## Fe$_{3}$CrCo$_{2}$O$_{8}$ [R$\bar{3}$m, #166]
MACE-MPA-0 (machine-learned potential) results
unit-cell volume (hexagonal axes, 42 atoms): 470.7 Å³

## CrTaC$_{2}$ [P4/mmm, #123]
PET-OMat-S (machine-learned potential) results
volume of the unit cell: 41.10 Å³
number of atoms in the cell: 4
volume per atom: 10.28 Å³

## TiVC$_{2}$ [R$\bar{3}$m, #166]
SevenNet-l3i5 (machine-learned potential) results
conventional cell volume (hexagonal axes): 114.7 Å³
number of formula units Z: 3

## TaSbO$_{5}$ [Pm, #6]
GGA-PBE results
unit cell volume: 98.93 Å³
number of atoms in the cell: 7